Formula, Symmetry, Method, Band gap's slope at 300 K [meV/K], Band gap's zero point shift [meV], Band gap's shift at 300 K [meV], Band gap's change from 0 to 300 K [meV], Mean electronic permittivity
InAlN2, "Pmc21, orthorhombic", DFT-r2SCAN, -0.34, -227, -280, -53, 5.50
Cd2SiAs4, "Pnma, orthorhombic", DFT-r2SCAN, -0.32, -42, -116, -74, 12.70